Po5Te4I (C2/m) was studied in r2SCAN+rVV10, where its current spin polarisation (positive for majority spin) equals 0.00 %, its rms electron velocity at the Fermi level equals 11.17 10⁵ m/s, its smallest unscreened plasma frequency for any polarisation direction equals 1.27 eV, its ρλ product equals 27.6 10⁻¹⁶ Ω m², its resistivity times electron mean free path along the axis where the product is smallest equals 9.9 10⁻¹⁶ Ω m² and its worst-axis ρλ product equals 277.4 10⁻¹⁶ Ω m².
Within DFT-r2SCAN, orthorhombic TiNiPd2 (Cmcm, #63) is found to have a current spin polarisation (positive for majority spin) of 0.00 %, a smallest unscreened plasma frequency for any polarisation direction of 1.93 eV, a largest principal plasma frequency of 2.36 eV, a ρλ product of 43.5 10⁻¹⁶ Ω m², a resistivity times electron mean free path along the axis where the product is smallest of 29.3 10⁻¹⁶ Ω m² and a worst-axis ρλ product of 65.0 10⁻¹⁶ Ω m².
tetragonal TaReMnB2 (P4/mbm, #127) was studied in DFT-r2SCAN, where its current spin polarisation (positive for majority spin) equals 0.00 %, its smallest unscreened plasma frequency for any polarisation direction equals 1.72 eV, its largest principal plasma frequency equals 2.83 eV, its ρλ product equals 24.7 10⁻¹⁶ Ω m², its resistivity times electron mean free path along the axis where the product is smallest equals 20.0 10⁻¹⁶ Ω m² and its worst-axis ρλ product equals 45.7 10⁻¹⁶ Ω m².
B2 VRu (Pm-3m) was studied in DFT-r2SCAN, where its current spin polarisation (positive for majority spin) equals 50 %, its smallest unscreened plasma frequency for any polarisation direction equals 6.72 eV, its largest principal plasma frequency equals 6.72 eV, its ρλ product equals 5.8 10⁻¹⁶ Ω m², its resistivity times electron mean free path along the axis where the product is smallest equals 5.8 10⁻¹⁶ Ω m² and its worst-axis ρλ product equals 5.8 10⁻¹⁶ Ω m².
NiAs-type CuSn was studied in DFT-r2SCAN, where its current spin polarisation (positive for majority spin) equals 0.00 %, its smallest unscreened plasma frequency for any polarisation direction equals 7.28 eV, its largest principal plasma frequency equals 8.59 eV, its ρλ product equals 9.4 10⁻¹⁶ Ω m², its resistivity times electron mean free path along the axis where the product is smallest equals 8.7 10⁻¹⁶ Ω m² and its worst-axis ρλ product equals 11.3 10⁻¹⁶ Ω m².
rhombohedral TbY3Al8 (R3m, #160) was studied in DFT-r2SCAN, where its current spin polarisation (positive for majority spin) equals 0.00 %, its smallest unscreened plasma frequency for any polarisation direction equals 3.51 eV, its largest principal plasma frequency equals 3.56 eV, its ρλ product equals 18.1 10⁻¹⁶ Ω m², its resistivity times electron mean free path along the axis where the product is smallest equals 17.9 10⁻¹⁶ Ω m² and its worst-axis ρλ product equals 18.6 10⁻¹⁶ Ω m².
Within r2SCAN+rVV10, tetragonal In2SbSe (P4/mmm, #123) is found to have a current spin polarisation (positive for majority spin) of 0.00 %, an rms electron velocity at the Fermi level of 10.66 10⁵ m/s, a smallest unscreened plasma frequency for any polarisation direction of 5.78 eV, a ρλ product of 16.0 10⁻¹⁶ Ω m², a resistivity times electron mean free path along the axis where the product is smallest of 15.5 10⁻¹⁶ Ω m² and a worst-axis ρλ product of 17.1 10⁻¹⁶ Ω m².